Simulation summary

We ran DFT-r2SCAN on Sr$_2$SiO$_4$ (distrontium silicate) in P2$_1$/m and found that its elastic constant C$_{46}$ is -9.6 GPa.
We ran r2SCAN+U on SrZnNi(PO4)2 in P-1 and found that its elastic constant C$_{44}$ is 54.6 GPa, its elastic constant C$_{55}$ is 48.2 GPa, its elastic constant C$_{66}$ is 52.3 GPa, its elastic constant C$_{14}$ is 11.7 GPa, its elastic constant C$_{15}$ is 17.2 GPa and its elastic constant C$_{16}$ is 9.8 GPa.
We ran r2SCAN+rVV10 and r2SCAN on Cu2 Si1 Te3 in Cc and found that its elastic constant C$_{44}$ is 24.3 GPa, its elastic constant C$_{55}$ is 23.7 GPa, its elastic constant C$_{66}$ is 32.8 GPa, its elastic constant C$_{15}$ is 9.7 GPa, its elastic constant C$_{25}$ is -9.6 GPa and its elastic constant C$_{35}$ is 0.2 GPa.
When Bi3 Co1 in P2$_1$/c is calculated with r2SCAN+rVV10, the elastic constant C$_{44}$ is 14.4 GPa, the elastic constant C$_{55}$ is 5.9 GPa, the elastic constant C$_{66}$ is 14.2 GPa, the elastic constant C$_{15}$ is 3.2 GPa, the elastic constant C$_{25}$ is 10.2 GPa and the elastic constant C$_{35}$ is 0.3 GPa.
When F2 Hg3 S2 in I2$_1$3 is calculated with DFT-r2SCAN, the elastic constant C$_{11}$ is 72.6 GPa, the elastic constant C$_{12}$ is 23.1 GPa and the elastic constant C$_{44}$ is 5.1 GPa.
We ran DFT-r2SCAN on Ba1 Ca6 O17 P4 in R-3m and found that its elastic constant C$_{11}$ is 176 GPa, its elastic constant C$_{12}$ is 74.3 GPa, its elastic constant C$_{13}$ is 58.1 GPa, its elastic constant C$_{33}$ is 163 GPa, its elastic constant C$_{44}$ is 52.2 GPa and its elastic constant C$_{14}$ is -14.3 GPa.
We ran DFT-r2SCAN on Li$_8$SnO$_6$ (octalithium stannate) in R-3 and found that its elastic constant C$_{11}$ is 192 GPa, its elastic constant C$_{12}$ is 60.4 GPa, its elastic constant C$_{13}$ is 56.5 GPa, its elastic constant C$_{33}$ is 197 GPa, its elastic constant C$_{44}$ is 80.0 GPa and its elastic constant C$_{14}$ is 2.8 GPa.
When Au2 Ca3 Pt1 in Cmmm is calculated with DFT-r2SCAN, the elastic constant C$_{11}$ is 97.1 GPa, the elastic constant C$_{12}$ is 41.2 GPa, the elastic constant C$_{13}$ is 46.3 GPa, the elastic constant C$_{22}$ is 97.3 GPa, the elastic constant C$_{23}$ is 45.9 GPa and the elastic constant C$_{33}$ is 88.5 GPa.
When Hf1 Ni1 Zr1 in Fmmm is calculated with DFT-r2SCAN, the elastic constant C$_{44}$ is 15.0 GPa, the elastic constant C$_{55}$ is 40.9 GPa and the elastic constant C$_{66}$ is 15.4 GPa.
We ran DFT-r2SCAN on BaPd2BiAs in P21/m and found that its elastic constant C$_{55}$ is 30.0 GPa, its elastic constant C$_{66}$ is 18.2 GPa, its elastic constant C$_{15}$ is 7.1 GPa and its elastic constant C$_{35}$ is -1.3 GPa.
When Ti3O3N2 in Cmc21 is calculated with DFT-r2SCAN, the elastic constant C$_{11}$ is 349 GPa, the elastic constant C$_{12}$ is 162 GPa, the elastic constant C$_{13}$ is 146 GPa, the elastic constant C$_{22}$ is 341 GPa, the elastic constant C$_{23}$ is 93.1 GPa and the elastic constant C$_{33}$ is 314 GPa.
When Fe4 Si2 Y1 in Pnnm is calculated with DFT-r2SCAN, the elastic constant C$_{44}$ is 59.0 GPa, the elastic constant C$_{55}$ is 117 GPa and the elastic constant C$_{66}$ is 90.1 GPa.
When CsNH2SO3 in P21/c is calculated with DFT-r2SCAN, the elastic constant C$_{11}$ is 39.2 GPa, the elastic constant C$_{12}$ is 16.1 GPa, the elastic constant C$_{13}$ is 10.4 GPa, the elastic constant C$_{22}$ is 38.0 GPa, the elastic constant C$_{23}$ is 6.3 GPa and the elastic constant C$_{33}$ is 20.7 GPa.
When As2 Ca2 Cd1 in Cmc2$_1$ is calculated with r2SCAN+rVV10 and r2SCAN, the elastic constant C$_{44}$ is 28.0 GPa, the elastic constant C$_{55}$ is 38.4 GPa and the elastic constant C$_{66}$ is 39.8 GPa.
When C1 La2 Mo2 Si2 in C2/m is calculated with DFT-r2SCAN, the elastic constant C$_{11}$ is 216 GPa, the elastic constant C$_{12}$ is 102 GPa, the elastic constant C$_{13}$ is 57.3 GPa, the elastic constant C$_{22}$ is 167 GPa, the elastic constant C$_{23}$ is 70.6 GPa and the elastic constant C$_{33}$ is 190 GPa.
When Be2 Cd1 Se3 in Fdd2 is calculated with DFT-r2SCAN, the elastic constant C$_{11}$ is 120 GPa, the elastic constant C$_{12}$ is 31.9 GPa, the elastic constant C$_{13}$ is 51.7 GPa, the elastic constant C$_{22}$ is 125 GPa, the elastic constant C$_{23}$ is 51.2 GPa and the elastic constant C$_{33}$ is 94.0 GPa.